Simulation summary

Crystal	Space group	Theory	Result
Cl₅CsLiPu	C2/c, monoclinic	r²SCAN+rVV10	unit-cell volume (32 atoms) 1025 Å³
SrGaB2O6	R-3	r2SCAN	unit-cell volume (hexagonal axes, 30 atoms) 341.2 Å³; volume per atom 11.37 Å³
Ba2IrCu	R3m	PBEsol	unit-cell volume (hexagonal axes, Z = 3) 401.6 Å³; volume per atom 33.47 Å³
F₃LiZn	Pm3̄m, cubic	r2SCAN	unit-cell volume 45.06 Å³; number of atoms in the cell 5
NiCu3	I4/mmm	r2SCAN	unit-cell volume 178.5 Å³; number of atoms in the cell 16; volume per atom 11.16 Å³
Zn3SSe2	Cc	PET-OMat-S (machine-learned potential)	unit-cell volume (24 atoms) 538.2 Å³
CaF₂	Pnnm, orthorhombic	PBEsol	unit-cell volume (6 atoms) 94.08 Å³; volume per atom 15.68 Å³
B₂₈Hf₆Mg₆NaV	P6/m, hexagonal	r2SCAN	unit-cell volume (Z = 1) 410.3 Å³; volume per atom 9.770 Å³
In5Al2SbAs6	Imm2	PBE	unit-cell volume (28 atoms) 809.3 Å³; volume per atom 28.90 Å³
Nb2MnVPt4	Cmmm	r2SCAN	unit-cell volume 244.6 Å³; number of formula units Z 2
YBi(BO3)2	R-3	r2SCAN	unit-cell volume (hexagonal axes, 30 atoms) 373.2 Å³
STi₂	P6₃/mmc, hexagonal	HSE12	unit-cell volume 93.68 Å³; number of formula units Z 2
CaY2AlO	P4/mmm	r2SCAN	unit-cell volume 106.3 Å³; number of formula units Z 1; volume per atom 21.26 Å³
full-Heusler HfInPd₂	-	MACE-MPA-0 (a learned potential that was trained on PBE), at its own relaxed structure and not DFT's	unit-cell volume (Z = 4) 286.9 Å³
Ge₂MnRuSc	I4̄m2, tetragonal	PBEsol	unit-cell volume (Z = 2) 159.7 Å³
Ti5Mo4Ni	P4/mmm	EAM (force field)	unit-cell volume 160.3 Å³; number of atoms in the cell 10